Calculated properties

Q: What does HSE06 give for Dy_Hf in CdI2-type hafnium disulfide (remark: 4f levels left out)?
A: The transition level above valence band (0/-1) is 0.03 eV and the transition level below conduction band (0/-1) is 1.83 eV.

Q: What does HSE06 give for C on O's site in Ba2Ga6O11 (Pnnm) (site 8h at 0.14 0.95 0.16) (remark: further charges may be stable)?
A: The transition level above valence band (+4/+2) is 2.05 eV, the transition level below conduction band (+4/+2) is 2.48 eV, the transition level above valence band (+2/0) is 2.48 eV, the transition level below conduction band (+2/0) is 2.05 eV, the transition level above valence band (0/-1) is 2.71 eV and the transition level below conduction band (0/-1) is 1.83 eV.

Q: What does HSE06 give for Mg_Y in orthorhombic yttrium gallium sulfide YGaS3 (Ama2, No. 40)?
A: The transition level above valence band (+1/-1) is 0.54 eV and the transition level below conduction band (+1/-1) is 2.31 eV.

Task: estimate the HSE06 result for La on Hg's site in Ag4HgGe2S7 (Cc) (remark: further charges may be stable).
Answer: transition level above valence band (+1/-1) 1.54 eV and transition level below conduction band (+1/-1) 0.09 eV

Q: What does r2SCAN with HSE06 band edges give for Al_Ge in MgAgAs-type PtTiGe?
A: The transition level above valence band (0/-1) is 0.04 eV and the transition level below conduction band (0/-1) is 1.58 eV.

Q: What does HSE06 give for Cl_O in orthorhombic magnesium beryllium oxide MgBeO2 (Pna21, No. 33) (site 4a at 0.11 0.15 0.43)?
A: The transition level above valence band (+1/0) is 6.43 eV and the transition level below conduction band (+1/0) is 0.12 eV.

Q: What does PBE0 give for the Ti_Zr–V_Zr pair in m-zirconia (remark: the host may rearrange around Ti_Zr–v_Zr(0); the host may rearrange around Ti_Zr–v_Zr(-2); Ti_Zr–v_Zr can rearrange into a lower defect)?
A: The transition level above valence band (0/-2) is 2.31 eV.

Q: What does HSE06 give for O vacancy in Ca3SiO (Pnma) (remark: further charges may be stable)?
A: The transition level above valence band (+1/0) is 0.05 eV and the transition level below conduction band (+1/0) is 0.56 eV.

Task: estimate the DD-RSH-CAM result for N_O in monoclinic Al2CaSiO6 (Cc, No. 9) (site 4a at 0.4 0.09 0.63).
Answer: transition level above valence band (+2/+1) 2.38 eV, transition level below conduction band (+2/+1) 6.33 eV, transition level above valence band (+1/0) 3.50 eV, transition level below conduction band (+1/0) 5.22 eV, transition level above valence band (0/-1) 3.61 eV and transition level below conduction band (0/-1) 5.10 eV

Q: What does r2SCAN+rVV10 with HSE06 band edges give for F on S's site in BaTeS3 (Pnma) (site 8d at 0.12 0.51 0.84)?
A: The transition level above valence band (+1/-1) is 1.25 eV and the transition level below conduction band (+1/-1) is 1.43 eV.

Q: What does HSE06 give for the Al_Ga–S_O pair in beta-gallium oxide (C2/m, No. 12) (remark: the host may rearrange around Al_Ga–S_O(+4))?
A: The transition level above valence band (+4/+2) is 1.24 eV and the transition level below conduction band (+4/+2) is 2.94 eV.

Task: estimate the r2SCAN+rVV10 with HSE06 band edges result for Ca_i in orthorhombic Ca2SiSe4 (Pnma, No. 62) (remark: further charges may be stable).
Answer: transition level above valence band (+2/0) 2.45 eV and transition level below conduction band (+2/0) 1.00 eV

Q: What does r2SCAN+rVV10 with HSE06 band edges give for I_Se in monoclinic BaAsSe3 (P21/c, No. 14) (site 4e at 0.36 0.5 0.27)?
A: The transition level above valence band (+1/0) is 1.27 eV, the transition level below conduction band (+1/0) is 1.14 eV, the transition level above valence band (0/-1) is 1.40 eV and the transition level below conduction band (0/-1) is 1.02 eV.

Q: What does PBE0 give for the O_N–Si_Al pair in aluminum nitride?
A: The transition level above valence band (+2/0) is 4.20 eV and the transition level above valence band (0/-1) is 5.96 eV.

Task: estimate the PBE0 result for the Li_Be–V_Be pair in wurtzite beryllium oxide (remark: Li_Be–v_Be can rearrange into a lower defect).
Answer: transition level above valence band (0/-1) 1.94 eV, transition level above valence band (-1/-2) 2.77 eV and transition level above valence band (-2/-3) 3.73 eV

Task: estimate the HSE06 result for Na on Mo's site in 2H-MoS2 (P63/mmc).
Answer: transition level above valence band (0/-1) 0.16 eV, transition level below conduction band (0/-1) 1.29 eV, transition level above valence band (-1/-2) 0.97 eV and transition level below conduction band (-1/-2) 0.48 eV

Task: estimate the HSE06 result for Cu_Sr in tetragonal strontium copper oxide SrCu2O4 (I41/a, No. 88).
Answer: transition level above valence band (+2/0) 0.66 eV and transition level below conduction band (+2/0) 1.65 eV

Task: estimate the DD-RSH-CAM result for Ba_B in h-boron nitride (remark: further charges may be stable).
Answer: transition level above valence band (+1/0) 2.12 eV, transition level below conduction band (+1/0) 4.62 eV, transition level above valence band (0/-1) 2.99 eV and transition level below conduction band (0/-1) 3.75 eV

Q: What does r2SCAN+rVV10 with HSE06 band edges give for V_Cd in tetragonal magnesium mercury cadmium selenide MgHg2Cd2Se5 (I-4m2, No. 119)?
A: The transition level above valence band (+2/-1) is 0.34 eV, the transition level below conduction band (+2/-1) is 0.64 eV, the transition level above valence band (-1/-2) is 0.47 eV and the transition level below conduction band (-1/-2) is 0.51 eV.

Q: What does PBE0 give for the V_Si–Li_i pair in alpha-quartz silica (remark: the host may rearrange around v_Si–Li_i(+1); the host may rearrange around v_Si–Li_i(0))?
A: The transition level above valence band (+1/0) is 2.27 eV.

Q: What does PBE0 give for the Hf_La–N_O pair in hexagonal lanthanum oxide (P-3m1, No. 164) (remark: the host may rearrange around Hf_La–N_O(+6); Hf_La–N_O(+6) may not be converged; Hf_La–N_O(+5) may not be converged)?
A: The transition level above valence band (+6/+5) is 1.52 eV.

Q: What does r²SCAN give for Al on Ga's site next to P on N's site in wurtzite GaN (P63mc)?
A: The transition level above valence band (+1/0) is -0.08 eV.

Task: estimate the r2SCAN with HSE06 band edges result for In_Sn in monoclinic barium tin oxide BaSn2O3 (C2/c, No. 15).
Answer: transition level above valence band (0/-1) 0.63 eV and transition level below conduction band (0/-1) 1.10 eV

Task: estimate the HSE06 result for Y_i in orthorhombic yttrium scandate (Ibca, No. 73).
Answer: transition level above valence band (+2/+1) 4.56 eV, transition level below conduction band (+2/+1) 1.08 eV, transition level above valence band (+1/0) 4.92 eV and transition level below conduction band (+1/0) 0.71 eV